{"formula": "AgKRbF6", "sg": "#8", "xc": "DFT-PBEsol", "bandwidth W of the frontier d manifold [eV]": 0.69, "t_max (frontier d bands) [eV]": 0.058, "spread of the on-site energies of the frontier d orbitals [eV]": 0.36}
{"formula": "Zr2AgNaF11", "sg": "#2", "case": "bands: r2scan", "xc": "DFT-r2SCAN", "bandwidth W of the frontier d manifold [eV]": 0.14, "t_max (frontier d bands) [eV]": 0.024, "spread of the on-site energies of the frontier d orbitals [eV]": 0.00}
{"formula": "NaCrSi2O6", "sg": "C2/c", "xc": "DFT-PBEsol", "bandwidth W of the frontier d manifold [eV]": 0.53, "t_max (frontier d bands) [eV]": 0.120, "spread of the on-site energies of the frontier d orbitals [eV]": 0.05}